- Ba2SrWO6 (I4/m), (101)-oriented surface, top layer half a plane of Sr, then O: r2SCAN average surface stress (f_xx + f_yy)/2 (positive in tension) 0.9 N/m
- O-for-As substitution at the Ag/GaAs interface, Ag(110) on GaAs(110), 0.73×10¹⁴ per cm²: r2SCAN (remark: an idealized interface; this method failed its lab check on Si and Ge) impurity segregation energy (interface minus bulk GaAs) -1.36 eV, Schottky barrier height change for electrons relative to the clean interface -0.06 eV
- Cs3La2TbTe6 (C2/m): r2SCAN+rVV10 effective mass of holes in the a direction 0.53 mₑ, hole effective mass along the b axis 0.54 mₑ, hole effective mass m_h* normal to the (001) plane 3.0 mₑ
- HfZrO4 (Pc), tungsten at the hafnium position paired with yttrium at the zirconium position, an ordered alloy: PBE0 complex binding energy for W_Hf^{••} + Y_Zr′ ⇌ (W_Hf-Y_Zr)^{•} (positive means attraction) 0.50 eV, complex binding energy for W_Hf^{•} + Y_Zr′ ⇌ (W_Hf-Y_Zr)^{×} (positive means attraction) 0.37 eV, complex binding energy for W_Hf^{×} + Y_Zr′ ⇌ (W_Hf-Y_Zr)′ (positive means attraction) 0.11 eV, complex binding energy for W_Hf′ + Y_Zr′ ⇌ (W_Hf-Y_Zr)′′ (positive means attraction) -0.12 eV, complex binding energy for W_Hf′′ + Y_Zr′ ⇌ (W_Hf-Y_Zr)′′′ (positive means attraction) -0.13 eV